Q: What does r2SCAN give for Na3SbSe2S2 (Fmm2)?
A: The conventional cell volume (32 atoms) is 802.6 Å³ and the volume per atom is 25.08 Å³.

Q: What does PBEsol give for Sc<sub>2</sub>Co (I4/mcm, No. 140)?
A: The cell volume (Z = 4) is 214.2 Å³ and the volume per atom is 17.85 Å³.

Q: What does r2SCAN+D3(BJ) give for Ca<sub>3</sub>Cu<sub>2</sub>O<sub>4</sub>Br<sub>2</sub> (I4/mmm, No. 139)?
A: The volume of the unit cell (Z = 2) is 343.5 Å³.

Task: estimate the PBE result for PbSnSSe (R3m, No. 160).
Answer: unit-cell volume (hexagonal axes) 329.5 Å³ and number of formula units Z 3